Simulation summary

Calculations on lanthanum dicyanamide (Cmcm, No. 63) with r2SCAN yield an electronic contribution to the dielectric constant of 2.98, a vibrational part of the static dielectric constant of 2.58, a RI of 1.73, a double refraction of 0.506, a below-gap reflectance of 0.071 and an electronic polarisability of 22.9 Å³ per formula unit.
Calculations on the cobalt iron sulfide Co3FeS4 (P-43m, No. 215) with r2SCAN+U and HSE06 yield an electronic contribution to the dielectric constant of 6.88, a vibrational part of the static dielectric constant of 2.91, a RI of 2.62, a double refraction of 0.209, a below-gap reflectance of 0.201 and an electronic polarisability of 26.1 Å³ per formula unit.
Calculations on the copper nickel oxide CuNiO2 (C2/m, No. 12) with r2SCAN+U and HSE06 yield an electronic contribution to the dielectric constant of 5.46, a vibrational part of the static dielectric constant of 4.73, a RI of 2.34, a double refraction of 0.351, a below-gap reflectance of 0.160 and an electronic polarisability of 5.49 Å³ per formula unit.
Calculations on the zinc manganese tin oxide ZnMn2SnO6 (R3, No. 146) with HSE06 yield an electronic contribution to the dielectric constant of 6.49, a RI of 2.55, a double refraction of 0.092, a below-gap reflectance of 0.190 and an electronic polarisability of 16.8 Å³ per formula unit.
Calculations on CdBeS2 (I-42d) with HSE06 yield an electronic contribution to the dielectric constant of 5.19, a RI of 2.28, a double refraction of 0.078, a below-gap reflectance of 0.152 and an electronic polarisability of 10.6 Å³ per formula unit.
With HSE06, we obtain for the cesium gadolinium zinc selenide CsGdZnSe3 (Cmcm, No. 63) an electronic contribution to the dielectric constant of 4.94, a RI of 2.22, a double refraction of 0.294, a below-gap reflectance of 0.144 and an electronic polarisability of 24.5 Å³ per formula unit.
With r2SCAN+U and HSE06, we obtain for CrAl3Ca4SiBO14 (P1, No. 1) an electronic contribution to the dielectric constant of 2.96, a vibrational part of the static dielectric constant of 7.09, a RI of 1.72, a double refraction of 0.016, a below-gap reflectance of 0.070 and an electronic polarisability of 27.4 Å³ per formula unit.
With HSE06, we obtain for Zn4P6S18 (C2/m, No. 12) an electronic contribution to the dielectric constant of 4.61, a RI of 2.15, a double refraction of 0.231, a below-gap reflectance of 0.133 and an electronic polarisability of 81.6 Å³ per formula unit.
With HSE06, we obtain for GePO4F (Pnma, No. 62) an electronic contribution to the dielectric constant of 2.71, a RI of 1.65, a double refraction of 0.067, a below-gap reflectance of 0.060 and an electronic polarisability of 6.64 Å³ per formula unit.
With r2SCAN and r2SCAN+rVV10, we obtain for the thallium niobium bromide Tl2Nb3Br9 (C2/m, No. 12) an electronic contribution to the dielectric constant of 5.54, a vibrational part of the static dielectric constant of 4.16, a RI of 2.35, a double refraction of 0.010, a below-gap reflectance of 0.163 and an electronic polarisability of 57.7 Å³ per formula unit.
With HSE06, we obtain for the magnesium molybdenum nitride MgMoN2 (P63/mmc, No. 194) an electronic contribution to the dielectric constant of 10.8, a RI of 3.29, a double refraction of 1.191, a below-gap reflectance of 0.285 and an electronic polarisability of 7.06 Å³ per formula unit.
Calculations on the silver ruthenium fluoride AgRuF6 (R-3, No. 148) with r2SCAN and HSE06 yield an electronic contribution to the dielectric constant of 3.38, a vibrational part of the static dielectric constant of 1.82, a RI of 1.84, a double refraction of 0.089, a below-gap reflectance of 0.087 and an electronic polarisability of 12.4 Å³ per formula unit.
Calculations on CuP2TeO8 (P21/m, No. 11) with r2SCAN and HSE06 (remark: has imaginary modes) yield an electronic contribution to the dielectric constant of 3.32, a RI of 1.82, a double refraction of 0.198, a below-gap reflectance of 0.085, an electronic polarisability of 15.8 Å³ per formula unit and a highest polar longitudinal optical phonon frequency of 1264 1/cm.
With r2SCAN, we obtain for the bismuth vanadium oxide BiV3O9 (C2221, No. 20) (remark: has imaginary modes) an electronic contribution to the dielectric constant of 4.41, a RI of 2.10, a double refraction of 0.094, a below-gap reflectance of 0.126, an electronic polarisability of 25.3 Å³ per formula unit and a highest polar longitudinal optical phonon frequency of 1040 1/cm.
Calculations on InCuSiTe4 (I-4, No. 82) with HSE06 yield an electronic contribution to the dielectric constant of 8.76, a RI of 2.96, a double refraction of 0.005, a below-gap reflectance of 0.245 and an electronic polarisability of 37.2 Å³ per formula unit.
With r2SCAN, we obtain for the potassium lead chromium oxide K2PbCr2O8 (R-3m, No. 166) (remark: has imaginary modes) an electronic contribution to the dielectric constant of 3.65, a RI of 1.91, a double refraction of 0.234, a below-gap reflectance of 0.098, an electronic polarisability of 21.9 Å³ per formula unit and a highest polar longitudinal optical phonon frequency of 994 1/cm.